Simulation summary

Task: estimate the HSE06+SOC result for electrons in MgB2O4 in C2/c.
Answer: thermoelectric power (TEP) at 300 K with doping of 1e+18 per cubic centimetre -425 uV/K, thermoelectric power (TEP) at 300 K with doping of 1e+19 per cubic centimetre -233 uV/K and thermoelectric power (TEP) at 300 K with doping of 1e+20 per cubic centimetre -80 uV/K

Task: estimate the r2SCAN+rVV10 result for O₅SeZr₃ in R3̄m.
Answer: bulk modulus B_0 96 GPa

In experiments on Al3Zr (tetragonal, I4/mmm), the band gap is 0 eV (a metal, no gap).
Q: What does HSE06 give for Al₃Zr in P4/mmm?
A: The computed band-gap energy is 0.0 eV.

Q: What does r2SCAN give for AgSn2 in I4/mcm?
A: The N(E_F) is 0.39 per eV per atom.

Q: What does r2SCAN give for SSc₂Zn in Cmcm?
A: The EFG V_zz (Zn) is -4.07 ×10²¹ V/m², the (V_xx − V_yy)/V_zz at the Zn site is 0.59, the absolute value of the nuclear quadrupole coupling constant of zinc is 12.0 MHz, the highest Zn NQR frequency is 3.40 MHz, the EFG V_zz (S) is -2.47 ×10²¹ V/m² and the (V_xx − V_yy)/V_zz at the S site is 0.40.

Task: estimate the r2SCAN+DMFT at 600 K with a fixed double counting, paramagnetic result for Te₆Ti₅ in C2/m (double counting: fixed, bands: r2scan, kelvin: 600).
Answer: gap in the paramagnetic DMFT spectral function 0.0 eV, largest persistent on-site moment along one axis in the paramagnetic DMFT solution 0.76 Bohr magnetons and max. local √⟨m_z²⟩ (DMFT) 1.73 Bohr magnetons

Q: What does r2SCAN give for KGa(CN2)2 in I4/mcm?
A: The magnetization M is 0.0 μB per atom.

Task: estimate the r2SCAN result for YZr3O3N3 in I213.
Answer: magnetization M 0.0 μB per atom

Q: What does r2SCAN, harmonic give for In₆O₁₂Te in R3̄?
A: The phonon cutoff frequency from r2SCAN is 726 cm-1, the r2SCAN frequency of the softest cell-doubling mode (imaginary shown as negative) is 56 cm-1, the upper-to-lower edge frequency ratio of the lowest phonon band gap (r2SCAN, 1 if no gap) is 1.04 and the harmonic ρc_v(298 K) from r2SCAN is 2.605 MJ/(m³·K).

Q: What does r2SCAN give for AuSe₅Y₆ in C2/m?
A: The 11 component of the elastic stiffness tensor in Voigt notation is 127 GPa, the 12 component of the elastic stiffness tensor in Voigt notation is 36.4 GPa, the 13 component of the elastic stiffness tensor in Voigt notation is 51.0 GPa, the 22 component of the elastic stiffness tensor in Voigt notation is 127 GPa, the 23 component of the elastic stiffness tensor in Voigt notation is 51.6 GPa and the 33 component of the elastic stiffness tensor in Voigt notation is 111 GPa.

Q: What does r2SCAN+U+rVV10 give for Cl₈RbSn₂Ti in P1̄?
A: The DOS effective mass m_d* of the conduction band is 10 m₀, the N_c at 300 K is 8.1e+20 per cm³, the separation between the lowest conduction band and the next one of the same spin is 0.02 eV, the spin splitting between the conduction band edges is 0.45 eV, the effective mass of holes is 3.5 m₀ and the effective hole mass for density of states calculations is 3.4 m₀.

Q: What does r2SCAN+D3(BJ)-ATM+SOC give for an Al₅CuPtSr(010) slab in Imm2 (7.3 Å thick layer) (remark: doubtful: it includes the strain energy of another functional's geometry)?
A: The E_surf is 1.5 J m⁻².

Task: estimate the r2SCAN result for ErYO2Se in P3m1.
Answer: splitting of the top two valence bands 0.00 eV

Q: What does r2SCAN give for NaEuAsS4 in Ama2?
A: The m_h* along a is 27 m₀.

Q: What does r2SCAN+SOC give for Ta3AsP2 in Fdd2?
A: The ΔH_f is -0.9 eV/atom.

Q: What does MN15-L give for CV₂ in P3̄m1?
A: The average DOS within approximately ±0.2 eV of the Fermi level is 0.363 states/eV per atom.

Task: estimate the r2SCAN result for Mn2Co4GaGe in R-3m.
Answer: σ_abs/V for a small spherical nanoparticle in water at λ = 400–700 nm 7.8 μm²/μm³ and σ_abs/V for a small spherical nanoparticle in water at λ = 700–1350 nm 7.1 μm²/μm³

Task: estimate the r2SCAN result for Sc3HfRh2 in Pmc21.
Answer: σ_abs/V for a small spherical nanoparticle in water at λ = 400–700 nm 14 μm²/μm³ and σ_abs/V for a small spherical nanoparticle in water at λ = 700–1350 nm 6.0 μm²/μm³

Q: What does r2SCAN+U+rVV10 shifted to the HSE06 gap give for TiSe2O5 in C2/c?
A: The index of refraction for b-polarized light (589 nm) is 2.18, the refractive index n for 589 nm light polarised at 5° to the c axis is 2.61 and the refractive index at 589 nm for light polarized almost perpendicular to the bc plane is 2.83.

Q: What does r2SCAN+rVV10 give for C₁₅H₁₈ClNO in P2₁?
A: The DOS effective mass m_d* of the conduction band is 5.1 m₀, the N_c at 300 K is 2.9e+20 per cm³, the energy difference between the first and second conduction bands is 0.00 eV, the effective mass of holes is 12 m₀, the effective hole mass for density of states calculations is 10 m₀ and the effective density of states in the valence band at 300 K is 8.1e+20 per cm³.

Q: What does PBEsol give for Mo₅Nb₂V₅ in C2/m?
A: The average DOS within approximately ±0.4 eV of the Fermi level is 0.914 states/eV per atom.

Q: What does r2SCAN give for B19 TiAu in Pmma?
A: The √⟨u²⟩ per Cartesian component for Ti at 0 K is 0.045 Å and the √⟨u²⟩ per Cartesian component for Au at 0 K is 0.032 Å.

Task: estimate the r2SCAN+rVV10 shifted to the HSE06 gap result for CsGeS₄Tb in P2₁.
Answer: RI at 589 nm (close to the ab-plane normal) 2.22, index of refraction for b-polarized light (589 nm) 2.28 and refractive index at 589 nm in a direction 8° from the a axis 2.33

Q: What does HSE06 give for B19 NbPt (+1.6% [001] uniaxial strain)?
A: The average DOS within approximately ±0.2 eV of the Fermi level is 0.632 states/eV per atom, the mean carrier speed at the Fermi energy is 4.909 10⁵ m/s, the elastic strain energy is 4.155 meV atom⁻¹ and the longitudinal stress in uniaxial tension (+) or compression (−) is 4.885 GPa.

Q: What does r2SCAN+SOC give for n-type conduction in F₆GaY in Fm3̄m?
A: The thermoelectric power (TEP) at 600 K with doping of 1e+18 per cubic centimetre is -520 uV/K, the thermoelectric power (TEP) at 600 K with doping of 1e+19 per cubic centimetre is -323 uV/K and the thermoelectric power (TEP) at 600 K with doping of 1e+20 per cubic centimetre is -144 uV/K.

Q: What does SevenNet-0 (machine-learned potential) give for F₆InTl in R3̄?
A: The G_H is 15.49 GPa, the modulus of elasticity (Hill average) is 36.56 GPa, the C11 is 33.61 GPa, the C12 is 0.23 GPa, the C13 is 18.86 GPa and the C33 is 48.42 GPa.

Task: estimate the r2SCAN+U result for MgCrO3 in P-1.
Answer: band gap pressure coefficient -4.1 meV/GPa, computed volumetric deformation potential of the energy gap 0.71 eV, computed slope of the minimum direct gap vs. ln(V/V_0) 0.70 eV, log-log slope of magnetic moment versus volume 0.40 and inverse volume compressibility 176 GPa

Q: What does r2SCAN give for Ga₄Ir₂RhSr in R3̄m?
A: The interband part of Im ε(ω) at a photon energy of 0.5 eV is 50, the interband part of Im ε(ω) at a photon energy of 0.75 eV is 36, the interband part of Im ε(ω) at a photon energy of 1 eV is 23, the interband part of Im ε(ω) at a photon energy of 1.25 eV is 17, the interband part of Im ε(ω) at a photon energy of 1.5 eV is 19 and the interband part of Im ε(ω) at a photon energy of 2 eV is 21.

Q: What does r2SCAN give for PtZn2Al6 in Immm?
A: The interband part of Im ε(ω) at a photon energy of 0.5 eV is 69, the interband part of Im ε(ω) at a photon energy of 0.75 eV is 29, the interband part of Im ε(ω) at a photon energy of 1 eV is 12, the interband part of Im ε(ω) at a photon energy of 1.25 eV is 9.1, the interband part of Im ε(ω) at a photon energy of 1.5 eV is 8.6 and the interband part of Im ε(ω) at a photon energy of 2 eV is 12.

As measured, CoF2 (tetragonal, P42/mnm) has a formation enthalpy of -671.5 kJ/mol (298 K).
Task: estimate the r2SCAN+U result for CoF2 in Pa-3.
Answer: ΔH_f -2.3 eV/atom

Task: estimate the HSE06 result for As₃CsHg₂Mg₂ in P4̄m2.
Answer: computed band-gap energy 0.9 eV

Task: estimate the r2SCAN result for La2Ir4InAs3 in P-4m2.
Answer: EFG V_zz (La) 6.77 ×10²¹ V/m², (V_xx − V_yy)/V_zz at the La site 0.75, absolute value of the nuclear quadrupole coupling constant of lanthanum 33.7 MHz, highest La NQR frequency 6.80 MHz, EFG V_zz (In) -15.6 ×10²¹ V/m² and (V_xx − V_yy)/V_zz at the In site 0.00